{"formula": "AgGa6Al12", "sg": "R-3, no. 148", "xc": "DFT-r2SCAN", "elastic constant C15 [GPa]": -4.3}
{"formula": "zinc-blende GaAs", "sg": "F-43m", "case": "S on As's site next to S on As's site", "xc": "DFT-r2SCAN", "remark": "the host may rearrange around S_As–S_As(0)", "(0/2+) CTL above the VBM [eV]": 0.92}
{"formula": "K2AgAs", "sg": "Cmcm, no. 63", "case": "holes", "xc": "r2SCAN + SOC", "thermoelectric power (TEP) at 600 K with doping of 1e+18 per cubic centimetre [uV/K]": 768, "thermoelectric power (TEP) at 600 K with doping of 1e+19 per cubic centimetre [uV/K]": 570, "thermoelectric power (TEP) at 600 K with doping of 1e+20 per cubic centimetre [uV/K]": 373, "thermoelectric power (TEP) at 600 K with doping of 1e+21 per cubic centimetre [uV/K]": 183}
{"formula": "Pm-3m KHgF3(100) on Fd-3m Ge(100)", "xc": "r2SCAN+rVV10 with HSE06 band edges", "barrier height for holes going from KHgF3 to Ge [eV]": -2.29, "barrier height for electrons going from Ge to KHgF3 [eV]": -0.790}
{"formula": "cristobalite-type boron phosphate", "xc": "DFT-r2SCAN", "phononic thermal conductivity κ_ph parallel to the crystallographic a axis at 300 K from the BTE at the r2SCAN level [W/m-K]": 55.01, "lattice thermal conductivity along the b axis at 300 K (BTE, r2SCAN) [W/m-K]": 55.01, "lattice thermal conductivity κ_L in the c direction at 300 K from the phonon BTE with the r2SCAN functional [W/m-K]": 47.90, "phonon mean free path at 50% cumulative lattice thermal conductivity at 300 K (BTE, r2SCAN) [nm]": 49.9, "isotopically pure average lattice thermal conductivity at 300 K (r2SCAN, BTE) [W/m-K]": 52.89, "r2SCAN BTE 4ph share of heat-carrying phonon scattering at T = 300 K [%]": 8.5}
{"formula": "Rb3KCd2H8", "sg": "P-3m1, no. 164", "xc": "DFT-r2SCAN", "shortest Cd–H distance [Å]": 1.78, "shortest K–H distance [Å]": 2.56, "shortest Rb–H distance [Å]": 2.70}
{"formula": "Y2ZrIr3", "sg": "P63/mmc", "xc": "DFT-r2SCAN", "shear modulus [GPa]": 46.8, "Young's modulus [GPa]": 128, "Poisson's ratio ν": 0.37, "crystallographic density D_x [g/cm³]": 12, "inverse volume compressibility [GPa]": 161, "universal anisotropy": 3.0}
{"formula": "K2Cu2PaTe4", "sg": "C2/m, no. 12", "xc": "r2SCAN+rVV10", "average volume of potassium atoms by Bader partitioning [Å³]": 22.2, "average volume of copper atoms by Bader partitioning [Å³]": 16.0, "average volume of protactinium atoms by Bader partitioning [Å³]": 22.7, "average volume of tellurium atoms by Bader partitioning [Å³]": 42.7}
{"formula": "MnGeOSe", "sg": "P4/nmm, no. 129", "xc": "r2SCAN+rVV10", "Weiss constant θ [K]": -350}
{"formula": "BaTi8S16", "sg": "P-3m1, no. 164", "xc": "r2SCAN+rVV10", "electric field gradient V_zz at Ba [×10²¹ V/m²]": -15.9, "asymmetry parameter of the electric field gradient at Ba": 0.00, "absolute value of eQV_zz/h at the barium nucleus [MHz]": 90.7, "highest nuclear quadrupole resonance frequency of barium [MHz]": 45.4}
{"formula": "Pd (001) bonded to WO3 (010) (monoclinic tungsten trioxide type)", "xc": "r2SCAN+rVV10", "remark": "this method failed a lab check: a work of adhesion's change between two substrates", "work of separation (WoS) [J m⁻²]": 0.74, "work of adhesion (lesser of the work of separation and twice the metal surface energy) [J m⁻²]": 0.74, "Young's contact angle [°]": 130}
{"formula": "Ag2CdSnSe4", "sg": "Pm, no. 6", "xc": "r2SCAN+rVV10", "E_f [eV/atom]": -0.3, "observed": "Ag2CdSnSe4 (orthorhombic, Cmc21): formation enthalpy = -300.8 kJ/mol (298 K, EMF)"}